PET-MAD-S 1.6 (machine-learned potential) run on TaNb₂ in Fd3̄m, in the unit cell of TaV₂ finished: lowest zone-center optical phonon frequency (negative if imaginary) = 164.7 cm^-1
GGA-PBEsol run on Pd₂CuAu in P3m1 finished: lowest zone-center optical phonon frequency (negative if imaginary) = 55.65 cm^-1, basal-plane ρe-ph at room temperature = 5.548 μΩ-cm, ρc (phonon-limited, 300 K) = 6.966 μΩ-cm, electron-phonon mass enhancement parameter λ = 0.172, electron MFP at room temperature = 18.16 nm